First-principles data

Compound & Symmetry & Case & Method & Remark & Result \\
\hline
S3 Se2 Te1 Zr3 & #156 & - & HSE06+D3(BJ) & doubtful & N(E) within ~0.4 eV of E$_F$ 0.149 states/eV per atom \\
Ir2 Rh1 Y3 Zn3 & #189 & point defect Pd$_{\mathrm{Ir}}$, 25% Pd-doped & DFT-PBEsol & - & N(E) within ~0.4 eV of E$_F$ 0.539 states/eV per atom \\
Al2 As1 P1 & #187 & point defect Ge$_{\mathrm{As}}$, substitution level 1/9 & DFT-r2SCAN & - & N(E) within ~0.4 eV of E$_F$ 0.192 states/eV per atom \\
C5 Mo1 Si2 Ta2 & #156 & point defect Ta$_{\mathrm{Mo}}$ (q = 0), calculated in a cell of 40 atoms & r2SCAN+SOC & - & N(E) within ~0.4 eV of E$_F$ 0.389 states/eV per atom \\
Ta12 Ti1 W2 Zr1 & #202 & - & DFT-r2SCAN & - & N(E) within ~0.4 eV of E$_F$ 0.907 states/eV per atom \\
Mn5Si3-type Y$_5$Si$_3$ & - & point defect Cu$_{\mathrm{Si}}$, substitution level 1/12 & DFT-PBEsol & - & N(E) within ~0.4 eV of E$_F$ 0.771 states/eV per atom \\
Ni1 Pt3 Si8 & #221 & - & DFT-PBEsol & - & N(E) within ~0.4 eV of E$_F$ 0.327 states/eV per atom \\
Ag1 Pd2 Sn1 & #225 & - & DFT (LDA) & - & N(E) within ~0.4 eV of E$_F$ 0.399 states/eV per atom \\
SrNi4In2 & I4/mcm & - & DFT-r2SCAN & - & N(E) within ~0.4 eV of E$_F$ 0.864 states/eV per atom \\
In2 Nb1 Rh4 V3 & #38 & - & DFT-PBEsol & doubtful: the average over energy may be far from the value at the Fermi level itself, and can even change the other way & N(E) within ~0.4 eV of E$_F$ 0.830 states/eV per atom \\
Hf1 Mo1 Si1 & #62 & point defect C$_{\mathrm{i}}$ (q = 0), calculated in a cell of 24 atoms & TM & - & N(E) within ~0.4 eV of E$_F$ 0.483 states/eV per atom \\
N1 Sc3 Si1 & #127 & - & r2SCAN+rVV10 & - & N(E) within ~0.4 eV of E$_F$ 0.670 states/eV per atom \\
Al1 Cu5 Hg2 & #69 & - & mBEEF & - & N(E) within ~0.4 eV of E$_F$ 0.237 states/eV per atom \\
Fe2PdNi5 & Pbam & +1% biaxial strain in the (001) plane & N12 & - & N(E) within ~0.4 eV of E$_F$ 0.989 states/eV per atom; degree of spin polarisation around E$_F$ -67.83 %; highest spin magnetic moment among all atomic sites 2.825 μ_B \\
Cu2 Ga1 Ni1 Sc4 & #166 & point defect Ni$_{\mathrm{Ga}}$ (q = 0), calculated in a cell of 32 atoms & DFT-HSE06 & - & N(E) within ~0.4 eV of E$_F$ 0.516 states/eV per atom \\
Ba2 Cd2 Sb3 & #12 & point defect V$_{\mathrm{Cd}}$ (q = 0) (site 2 of 2), calculated in a cell of 28 atoms & DFT-PBEsol & doubtful: it relaxed to a cell whose proportions differ from the given one's by over 8% & N(E) within ~0.4 eV of E$_F$ 0.397 states/eV per atom \\